| Compound | Symmetry | Functional | Result |
|---|---|---|---|
| scheelite-type BaWO<sub>4</sub> | - | r2SCAN | m<sub>n</sub>* parallel to the (001) plane 1.9 m_0; electron effective mass along the c axis 9.1 m_0 |
| double perovskite Sr<sub>2</sub>HoSbO<sub>6</sub> | - | r2SCAN | b-axis electron effective mass 0.42 m_0; conduction-band effective mass along the bc-plane normal 0.43 m_0; electron effective mass along the c axis 0.44 m_0 |
| Sr3MgSi2O8 | P-3m1 | r2SCAN | m<sub>n</sub>* parallel to the (001) plane 0.41 m_0; electron effective mass along the c axis 0.48 m_0 |
| alpha-Hf(HPO<sub>4</sub>)<sub>2</sub>·H<sub>2</sub>O | - | r2SCAN+rVV10 | electron effective mass along [100] 5.1 m_0; b-axis electron effective mass 7.1 m_0 |
| CsTaCl<sub>6</sub> | C2/c | r2SCAN+rVV10 | b-axis electron effective mass 3.9 m_0; electron effective mass m<sub>e</sub>* at 2° from the (001) normal 4.0 m_0; m<sub>e</sub>* at 2° from a 5.9 m_0 |
| BaPb<sub>2</sub>Cl<sub>6</sub> | P-31m | r2SCAN+rVV10 | m<sub>n</sub>* parallel to the (001) plane 0.61 m_0; electron effective mass along the c axis 1.5 m_0 |
| ε-VO(PO<sub>4</sub>) | Cc | r2SCAN | b-axis electron effective mass 1.8 m_0; m<sub>e</sub>* at 8° from a 2.4 m_0; electron effective mass m<sub>e</sub>* at 8° from the (001) normal 7.5 m_0 |
| La<sub>2</sub>MgMoO<sub>6</sub> | P2<sub>1</sub>/c | r2SCAN+U | m<sub>e</sub>* at 6° from a 21 m_0; electron effective mass m<sub>e</sub>* at 6° from the (001) normal 21 m_0 |
| MnP<sub>2</sub>O<sub>7</sub> | P-1 | r2SCAN+U | electron effective mass at 10° from the c axis 3.0 m_0; m<sub>e</sub>* at 25° from a 12 m_0; conduction-band effective mass 24° off the ac-plane normal 14 m_0 |
| BaNiRuO6 | C2 | r2SCAN+U | electron effective mass along [100] 1.6 m_0; b-axis electron effective mass 9.1 m_0; electron effective mass perpendicular to the ab plane 16 m_0 |
| RbTlMnCl<sub>4</sub> | P2<sub>1</sub>/m | r2SCAN+U+rVV10 | effective mass m<sub>n</sub>* for electrons 4° away from [101] 0.79 m_0; m<sub>e</sub>* at 20° from a 0.98 m_0; b-axis electron effective mass 2.4 m_0 |
| CaNpO<sub>2</sub>(SeO<sub>3</sub>)<sub>2</sub> | P-1 | r2SCAN | b-axis electron effective mass 7.6 m_0 |
| Rb<sub>3</sub>Na<sub>2</sub>PbF<sub>9</sub> | P-3m1 | r2SCAN | m<sub>n</sub>* parallel to the (001) plane 1.4 m_0; electron effective mass along the c axis 2.3 m_0 |
| K<sub>3</sub>Na<sub>3</sub>PbCl<sub>8</sub> | R-3m | r2SCAN+rVV10 | m<sub>n</sub>* parallel to the (001) plane 0.72 m_0; electron effective mass along the c axis 3.1 m_0 |
| Ca<sub>3</sub>La<sub>4</sub>O<sub>9</sub> | R3 | r2SCAN | m<sub>n</sub>* parallel to the (001) plane 0.74 m_0; electron effective mass along the c axis 0.80 m_0 |
| RbPbAsCl<sub>6</sub> | P312 | r2SCAN+rVV10 | m<sub>n</sub>* parallel to the (001) plane 0.84 m_0; electron effective mass along the c axis 1.5 m_0 |